DFT results

At the r2SCAN meta-GGA level, BaAg10Zn2 (Fmmm) shows a real dielectric function ε_1(633 nm) of -18 and an ε″(633 nm) of 10. According to r2SCAN meta-GGA, Pd5SbAs (P4/mmm) has a real dielectric function ε_1(633 nm) of -2.8 and an ε″(633 nm) of 21. According to r2SCAN meta-GGA, MgPd4Ga2Al (R-3m) has a real dielectric function ε_1(633 nm) of -8.0 and an ε″(633 nm) of 2.4. At the r2SCAN meta-GGA level, Y5RhAg4 (P4/mmm) shows a real dielectric function ε_1(633 nm) of -3.4 and an ε″(633 nm) of 6.4. At the r2SCAN meta-GGA level, CaPd3Ga2 (P6/mmm) shows a real dielectric function ε_1(633 nm) of -12 and an ε″(633 nm) of 16. At the r2SCAN meta-GGA level, BaAu10Sn (Pmmm) shows a real dielectric function ε_1(633 nm) of -7.9 and an ε″(633 nm) of 14. According to r2SCAN meta-GGA, L12 ZrRh3 (Pm-3m) has a real dielectric function ε_1(633 nm) of -10 and an ε″(633 nm) of 21. At the r2SCAN meta-GGA level, YPtSi (Pnma) shows a real dielectric function ε_1(633 nm) of 2.1 and an ε″(633 nm) of 14. According to r2SCAN meta-GGA, YCoC2 (Cmcm) has a real dielectric function ε_1(633 nm) of 5.4 and an ε″(633 nm) of 17. At the r2SCAN meta-GGA level, Mg7Ag2Au2 (Imm2) shows a real dielectric function ε_1(633 nm) of -13 and an ε″(633 nm) of 15. According to r2SCAN meta-GGA, CaScZr2N4 (Imma) has a real dielectric function ε_1(633 nm) of 2.2 and an ε″(633 nm) of 0.56. According to r2SCAN meta-GGA, ScTi2Ni2 (P4/mbm) has a real dielectric function ε_1(633 nm) of -0.32 and an ε″(633 nm) of 17.